DFT results

We ran r2SCAN on scheelite erbium vanadate and found that its V-site Vzz is 5.34 ×10²¹ V/m², its electric field gradient asymmetry η at the vanadium nucleus is 0.00, its modulus of the vanadium nuclear quadrupole coupling e²Qq/h is 6.72 MHz, its highest ν_NQR(V) is 1.44 MHz, its O-site Vzz is 3.14 ×10²¹ V/m² and its electric field gradient asymmetry η at the oxygen nucleus is 0.56.
We ran r2SCAN on KLa9Si6O26 (space group P3) and found that its K-site Vzz is -2.00 ×10²¹ V/m², its electric field gradient asymmetry η at the potassium nucleus is 0.00, its modulus of the potassium nuclear quadrupole coupling e²Qq/h is 2.92 MHz and its highest ν_NQR(K) is 1.46 MHz.
We ran r2SCAN on Y2ScAu2 (space group P4/mbm) and found that its Y-site Vzz is 3.39 ×10²¹ V/m², its electric field gradient asymmetry η at the yttrium nucleus is 0.93, its Sc-site Vzz is 2.24 ×10²¹ V/m², its electric field gradient asymmetry η at the scandium nucleus is 0.00, its modulus of the scandium nuclear quadrupole coupling e²Qq/h is 11.9 MHz and its highest ν_NQR(Sc) is 2.55 MHz.
When CaGeF4 (space group No. 38) is calculated with r2SCAN, the Ca-site Vzz is 0.56 ×10²¹ V/m², the electric field gradient asymmetry η at the calcium nucleus is 0.76, the modulus of the calcium nuclear quadrupole coupling e²Qq/h is 0.549 MHz, the highest ν_NQR(Ca) is 0.110 MHz, the Ge-site Vzz is -2.12 ×10²¹ V/m² and the electric field gradient asymmetry η at the germanium nucleus is 0.50.
When Al2ZnAu2Y (space group No. 164) is calculated with r2SCAN, the Al-site Vzz is 2.05 ×10²¹ V/m², the electric field gradient asymmetry η at the aluminum nucleus is 0.00, the modulus of the aluminum nuclear quadrupole coupling e²Qq/h is 7.25 MHz and the highest ν_NQR(Al) is 2.17 MHz.
When A15 V3As (space group Pm-3n) is calculated with r2SCAN, the V-site Vzz is -0.83 ×10²¹ V/m², the electric field gradient asymmetry η at the vanadium nucleus is 0.00, the modulus of the vanadium nuclear quadrupole coupling e²Qq/h is 1.05 MHz, the highest ν_NQR(V) is 0.225 MHz and the As-site Vzz is 0.00 ×10²¹ V/m².
When GaIn3Ca3 (space group No. 12) is calculated with r2SCAN, the Ga-site Vzz is -1.83 ×10²¹ V/m², the electric field gradient asymmetry η at the gallium nucleus is 0.80, the modulus of the gallium nuclear quadrupole coupling e²Qq/h is 7.57 MHz and the highest ν_NQR(Ga) is 4.17 MHz.
We ran r2SCAN on InIrMg (space group No. 70) and found that its Mg-site Vzz is 3.41 ×10²¹ V/m², its electric field gradient asymmetry η at the magnesium nucleus is 0.98, its modulus of the magnesium nuclear quadrupole coupling e²Qq/h is 16.4 MHz, its highest ν_NQR(Mg) is 4.36 MHz, its In-site Vzz is -25.0 ×10²¹ V/m² and its electric field gradient asymmetry η at the indium nucleus is 0.82.
We ran r2SCAN on Cd3CaTl4F12 (space group No. 229) and found that its Tl-site Vzz is 0.28 ×10²¹ V/m², its electric field gradient asymmetry η at the thallium nucleus is 0.00, its Ca-site Vzz is 0.00 ×10²¹ V/m², its Cd-site Vzz is -0.95 ×10²¹ V/m² and its electric field gradient asymmetry η at the cadmium nucleus is 0.00.
We ran r2SCAN+rVV10 on GdCsSe2 (space group No. 166) and found that its Cs-site Vzz is -14.5 ×10²¹ V/m², its electric field gradient asymmetry η at the cesium nucleus is 0.00, its modulus of the cesium nuclear quadrupole coupling e²Qq/h is 1.20 MHz, its highest ν_NQR(Cs) is 0.257 MHz, its Gd-site Vzz is 3.56 ×10²¹ V/m² and its electric field gradient asymmetry η at the gadolinium nucleus is 0.01.
We ran r2SCAN on PuSrBaO6 (space group No. 149) and found that its Ba-site Vzz is 2.15 ×10²¹ V/m², its electric field gradient asymmetry η at the barium nucleus is 0.00, its modulus of the barium nuclear quadrupole coupling e²Qq/h is 12.3 MHz, its highest ν_NQR(Ba) is 6.14 MHz, its Sr-site Vzz is 8.86 ×10²¹ V/m² and its electric field gradient asymmetry η at the strontium nucleus is 0.00.
We ran r2SCAN+U on Sr2MnMoO6 (space group I4/m) and found that its Sr-site Vzz is -6.14 ×10²¹ V/m², its electric field gradient asymmetry η at the strontium nucleus is 0.00, its modulus of the strontium nuclear quadrupole coupling e²Qq/h is 45.3 MHz, its highest ν_NQR(Sr) is 7.54 MHz, its Mn-site Vzz is 0.32 ×10²¹ V/m² and its electric field gradient asymmetry η at the manganese nucleus is 0.12.
When CrAgCs2Br6 (space group No. 225) is calculated with r2SCAN+U+rVV10, the Cr-site Vzz is -0.011 ×10²¹ V/m², the electric field gradient asymmetry η at the chromium nucleus is 0.00, the modulus of the chromium nuclear quadrupole coupling e²Qq/h is 0.041 MHz, the highest ν_NQR(Cr) is 0.020 MHz, the Br-site Vzz is 32.9 ×10²¹ V/m² and the electric field gradient asymmetry η at the bromine nucleus is 0.00.
We ran r2SCAN on AcSbO4 (space group No. 14) and found that its Ac-site Vzz is 21.7 ×10²¹ V/m², its electric field gradient asymmetry η at the actinium nucleus is 0.96, its Sb-site Vzz is 4.15 ×10²¹ V/m², its electric field gradient asymmetry η at the antimony nucleus is 0.92, its modulus of the antimony nuclear quadrupole coupling e²Qq/h is 54.5 MHz and its highest ν_NQR(Sb) is 14.6 MHz.
When SnBaRb2O4 (space group No. 82) is calculated with r2SCAN, the O-site Vzz is 8.42 ×10²¹ V/m², the electric field gradient asymmetry η at the oxygen nucleus is 0.42, the modulus of the oxygen nuclear quadrupole coupling e²Qq/h is 5.21 MHz and the highest ν_NQR(O) is 1.51 MHz.
When Al2Mg7Ba3 (space group No. 166) is calculated with r2SCAN, the Al-site Vzz is -2.12 ×10²¹ V/m², the electric field gradient asymmetry η at the aluminum nucleus is 0.00, the modulus of the aluminum nuclear quadrupole coupling e²Qq/h is 7.50 MHz and the highest ν_NQR(Al) is 2.25 MHz.
When C11H9ClN2 (space group No. 2) is calculated with r2SCAN+rVV10, the Cl-site Vzz is 34.3 ×10²¹ V/m², the electric field gradient asymmetry η at the chlorine nucleus is 0.10, the modulus of the chlorine nuclear quadrupole coupling e²Qq/h is 67.7 MHz and the highest ν_NQR(Cl) is 33.9 MHz.
When CuSbOS (space group P4/nmm) is calculated with r2SCAN, the Cu-site Vzz is -0.77 ×10²¹ V/m², the electric field gradient asymmetry η at the copper nucleus is 0.00, the modulus of the copper nuclear quadrupole coupling e²Qq/h is 4.08 MHz, the highest ν_NQR(Cu) is 2.04 MHz, the Sb-site Vzz is -8.00 ×10²¹ V/m² and the electric field gradient asymmetry η at the antimony nucleus is 0.00.
We ran r2SCAN+rVV10 on As5Te7At (space group No. 8) and found that its At-site Vzz is 42.3 ×10²¹ V/m² and its electric field gradient asymmetry η at the astatine nucleus is 0.55.
When BaCa2AgF8 (space group P-1) is calculated with r2SCAN, the Ca-site Vzz is 1.48 ×10²¹ V/m², the electric field gradient asymmetry η at the calcium nucleus is 0.84, the modulus of the calcium nuclear quadrupole coupling e²Qq/h is 1.46 MHz and the highest ν_NQR(Ca) is 0.290 MHz.
We ran r2SCAN on Ti2Zr6Hf (space group No. 191) and found that its Hf-site Vzz is -4.79 ×10²¹ V/m², its electric field gradient asymmetry η at the hafnium nucleus is 0.00, its modulus of the hafnium nuclear quadrupole coupling e²Qq/h is 390 MHz, its highest ν_NQR(Hf) is 83.6 MHz, its Zr-site Vzz is -6.21 ×10²¹ V/m² and its electric field gradient asymmetry η at the zirconium nucleus is 0.40.
We ran r2SCAN on RuLaBN (space group No. 129) and found that its N-site Vzz is -0.30 ×10²¹ V/m², its electric field gradient asymmetry η at the nitrogen nucleus is 0.00, its modulus of the nitrogen nuclear quadrupole coupling e²Qq/h is 0.149 MHz and its highest ν_NQR(N) is 0.112 MHz.
We ran r2SCAN on lacunar spinel GaV4Se8 (space group F-43m) and found that its Ga-site Vzz is 0.00 ×10²¹ V/m², its V-site Vzz is -0.41 ×10²¹ V/m², its electric field gradient asymmetry η at the vanadium nucleus is 0.00, its modulus of the vanadium nuclear quadrupole coupling e²Qq/h is 0.521 MHz and its highest ν_NQR(V) is 0.112 MHz.
When C10H12CoN6O6 (space group No. 15) is calculated with r2SCAN+rVV10, the Co-site Vzz is -14.3 ×10²¹ V/m², the electric field gradient asymmetry η at the cobalt nucleus is 0.59, the modulus of the cobalt nuclear quadrupole coupling e²Qq/h is 146 MHz and the highest ν_NQR(Co) is 30.1 MHz.